Q: What does r2SCAN+rVV10 give for AuLa4Se3 (P2/c, No. 13)?
A: The mean atomic volume is 28.7 A^3/atom.